Computed values

- K4Co(PO4)2 (C2/m): r2SCAN+U avg. Bader charge (K) 0.86 e, avg. Bader charge (Co) 1.42 e, avg. Bader charge (P) 3.84 e, avg. Bader charge (O) -1.57 e
- NaCl-type lanthanum monosulfide: r2SCANh (remark: the same as without the splitting, since it is a metal in r²SCANh) highest zone-center phonon frequency with LO-TO splitting 262 cm-1
- NiSiF6 (R-3): r2SCAN+U shifted to the HSE06 gap long-wavelength refractive index 1.45, high-frequency relative permittivity 2.09, RI at 589 nm 1.45, static electronic birefringence 0.000, birefringence Δn at 589 nm 0.000, Abbe coefficient 110
- NdZnSbO (P4/nmm), at 600 K: r²SCAN v_median of heat carriers along the axis of largest κ 1.7 km s⁻¹, median lifetime of the phonons responsible for heat conduction along the easiest heat-flow direction 2.3 ps
- Hf₂FeCo (P4/mmm): r²SCAN unscreened free-carrier plasma energy ħω_p 4.81 eV, lowest bare plasma energy over all polarisations 4.66 eV, lowest plasmon energy ħω_pl 18.68 eV, solar absorptance αs (opaque) 49 %, daylight transmission at 10 nm thickness 23 %, spectral width of the indefinite-permittivity range 0.00 eV
- SrIn2O4 (Pnma), interstitial H: DD-RSH-CAM (+/0) charge transition level above the VBM 4.57 eV, (+/0) charge transition level below the CBM 0.02 eV
- Cu2Ti3O8 (C2/m): r²SCAN average electron effective mass 4.40 m₀
- Y₆MgZn (I4/mmm): r²SCAN intraband plasma frequency 2.32 eV, √⟨v_F²⟩ 2.65 ×10⁵ m/s, ρ0λ product 25.5 ×10⁻¹⁶ Ω m², lowest plasma frequency ωp 0.93 eV, ωp,max 2.77 eV, resistivity scaling figure of merit ρλ for the best axis 18.1 ×10⁻¹⁶ Ω m²
- lithium peroxide (LiO) (P4₂/mnm): HSE06+BSE binding energy of the lowest Q = 0 exciton 3.877 eV, photon energy of the first optically allowed exciton resonance 4.902 eV
- VRh5Zn4 (P4/mmm): r²SCAN magnetization M 0.08 μ_B/atom
- Al₀.₆₈₇₅Ga₀.₃₁₂₅As₀.₄₃₇₅Sb₀.₅₆₂₅/InₓAl₁₋ₓAs (x = 0.25) interface on InP(001): HSE06+SOC conduction band lineup (In₀.₂₅Al₀.₇₅As measured from Al₀.₆₈₇₅Ga₀.₃₁₂₅As₀.₄₃₇₅Sb₀.₅₆₂₅) -0.249 eV, valence band lineup (Al₀.₆₈₇₅Ga₀.₃₁₂₅As₀.₄₃₇₅Sb₀.₅₆₂₅ measured from In₀.₂₅Al₀.₇₅As) 0.519 eV, theoretical band gap Eg of Al₀.₆₈₇₅Ga₀.₃₁₂₅As₀.₄₃₇₅Sb₀.₅₆₂₅ 1.483 eV, theoretical band gap Eg of In₀.₂₅Al₀.₇₅As 1.753 eV
- MoFe₂Ni (P4/mmm): r²SCAN intraband plasma frequency 4.69 eV, √⟨v_F²⟩ 4.10 ×10⁵ m/s, ρ0λ product 10.3 ×10⁻¹⁶ Ω m², lowest plasma frequency ωp 4.63 eV, ωp,max 4.73 eV, resistivity scaling figure of merit ρλ for the best axis 9.99 ×10⁻¹⁶ Ω m²
- Ni1.75Mg0.25GeO4 (Fd-3m), random alloy: r2SCAN+U enthalpy of formation -1.72 eV/atom
- Ni₂Cr₃Te₆ (P3̄1m): r2SCANh crystal density 6.86 g/cm³, energy above the convex hull of competing phases 52 meV/atom
- Ti₂GeSi (Pmma): PBEsol frequency of the lowest Γ-point optical mode (negative values denote imaginary frequencies) 83.19 cm-1, total EPC strength λ 0.233, electronic mean free path ℓ at 300 K 7.945 nm
- iron mononitride (FeN) (F4̄3m), cell parameters taken from ZnN: HSE06 density of states within about 0.2 eV of the Fermi energy 0.342 states/eV per atom, maximum site-projected spin moment 0.103 μB